Calculated properties

Calculations on Rb3CrH6 in Fm-3m with DFT-r2SCAN yield an average Bader volume of Rb of 28.0 Å3, an average Bader volume of Cr of 11.5 Å3 and an average Bader volume of H of 12.7 Å3.
With r²SCAN+rVV10, we obtain for C19H12BrN in P-1, No. 2 a nearest-neighbour bond length d(C–H) of 1.08 Å, a nearest-neighbour bond length d(C–N) of 1.33 Å, a C–C nearest-neighbor distance of 1.36 Å and a nearest-neighbour bond length d(C–Br) of 1.91 Å.
Calculations on LiMnFeF6 in P321 with r²SCAN+U yield a TC of 162 K, a T_MFA of 258 K and a Curie–Weiss θ of -236 K. As measured, it has a Curie temperature of 112.7 K (β, ferrimagnet; ordering of 2d sublattice, 1a Fe unsplit to 4.2 K, Mössbauer spectroscopy).
With DFT-r2SCAN, we obtain for Ti3Cu2Al4 intermetallic in C2/m, No. 12 an E_form of -0.38 eV atom⁻¹.
With DFT-PBEsol, we obtain for TiNbBi intermetallic in P4/nmm, No. 129 a calculated band gap Eg of 0.00 eV.
Calculations on YMg4Ga2 intermetallic in Cmmm, No. 65 with DFT-r2SCAN yield a per-atom electron population of the occupied Y(4d) states of 2.1, an occupied Y 4d band centre relative to EF of -1.82 eV, a per-atom electron population of the occupied Ga(4s) states of 1.3, an occupied Ga 4s band centre relative to EF of -6.56 eV, a per-atom electron population of the occupied Ga(4p) states of 3.1 and an occupied Ga 4p band centre relative to EF of -2.38 eV.
With DFT-r2SCAN, we obtain for La2RuAuIn intermetallic in P2_1/m, No. 11 an average Bader charge of La of 1.32 e, an average Bader charge of Ru of -1.26 e, an average Bader charge of Au of -1.33 e and an average Bader charge of In of -0.06 e.
Calculations on Br2 Cr1 H4 O2 in C2/m, No. 12 with DFT-HSE06 (remark: doubtful: it relaxed to a cell whose proportions differ from the given one's by over 8%) yield a total magnetic moment per atom of 0.44 μ_B/atom.